DFT results

SrCaCu4Ge2 (P-6m2) / r²SCAN / conventional cell volume: 154.9 Å³ / number of formula units Z: 1
neodymium(III) selenide (Nd₂Se₃) (P-3m1) / SevenNet-0 (machine-learned potential) / cell volume (Z = 1): 144.4 Å³ / volume per atom: 28.88 Å³
RuLiBr₄ (I-4) / r²SCAN / unit-cell volume (Z = 2): 383.6 Å³ / volume per atom: 31.97 Å³
KSbTe₂ (R-3m) / PBEsol / unit cell volume (hexagonal axes): 414.5 Å³ / number of atoms in the cell: 12